First-principles data

Formula, Space group, Theory, Result
tetragonal HfCuAu, #107, r2SCAN meta-GGA, bulk modulus K 160 GPa
La4ScTe5, I4/mmm, r2SCAN+rVV10, scandium electric field gradient (Vzz) -2.95 ×10²¹ V/m²; EFG asymmetry parameter η at the Sc site 0.00; unsigned quadrupole coupling constant (QCC) of Sc 15.7 MHz; highest nuclear quadrupole resonance frequency of scandium 3.37 MHz